Formula; Symmetry; Method; Result
Al6Ti7; R-3m; r2SCAN; "nearest-neighbour Ti–Ti distance 2.33 Å; nearest-neighbour Al–Al distance 2.57 Å; shortest Ti–Al bond length 2.65 Å"
InCo6Ti5; Cmmm; r2SCAN; "shortest Ti–Co bond length 2.50 Å; shortest Co–In bond length 2.67 Å"